First-principles data

Q: What does DFT (r2SCAN) give for VC (P4/mmm)?
A: The net magnetic moment per f.u. is 0.00 Bohr magnetons.

Q: What does DFT (r2SCAN) give for Ni$_{4}$Pd$_{3}$ (I4/mmm) (remark: another spin order may be lower)?
A: The net moment is 3.9 μB/formula unit.

Q: What does r2SCAN+rVV10 give for IrAsO4 (I41md)?
A: The net moment is 0.07 μB/formula unit.

Task: estimate the hybrid DFT (HSE06) result for CoPt$_{3}$ (Pm$\bar{3}$m).
Answer: total magnetic moment 2.97 μB per formula unit

Q: What does DFT (r2SCAN) give for Co3GaIn3 (R-3m) (remark: another spin order may be lower)?
A: The magnetic moment is 1.59 μB per formula unit.

Task: estimate the r2SCAN+rVV10 result for Pr$_{7}$O$_{8}$Te$_{2}$ (I4mm) (remark: 4f moments left out; the magnetic order is undecided).
Answer: net magnetic moment per f.u. 0.69 Bohr magnetons

Q: What does r2SCAN+U give for Bi2NiMnO6 (C2/c)?
A: The net magnetic moment per f.u. is 5.0 Bohr magnetons.

Q: What does DFT (r2SCAN) give for Nb$_{5}$Co$_{4}$Ge (C2/m) (remark: the magnetic order is undecided)?
A: The total magnetic moment is 9.14 μB/formula unit.